Computed values

1. LiI₃·2H₂O (P1, no. 1): r2SCAN+rVV10 cell volume V (10 atoms) 195.1 Å³
2. SbNO (I2₁2₁2₁, no. 24): hybrid DFT (HSE06) cell volume V (12 atoms) 246.6 Å³, volume per atom 20.55 Å³
3. TaKO₃ (Cmmm, no. 65): DFT (r2SCAN) cell volume V 268.4 Å³, number of formula units Z 4, volume per atom 13.42 Å³
4. Ba2SnTiO6 (P4/mmm): DFT (PBE) cell volume V (Z = 1) 139.1 Å³
5. PbSi₇ (R3, no. 146): GFN1-xTB (tight binding) cell volume V (hexagonal axes) 521.9 Å³, number of formula units Z 3
6. AsSe₂ (C2, no. 5): optB86b-vdW cell volume V (24 atoms) 602.2 Å³
7. Ba2In2O5 (P4/mmm): AM05 cell volume V 150.0 Å³, number of atoms in the cell 9
8. WN (Cmcm, no. 63): DFT (PBEsol) cell volume V 159.6 Å³, number of formula units Z 8, volume per atom 9.976 Å³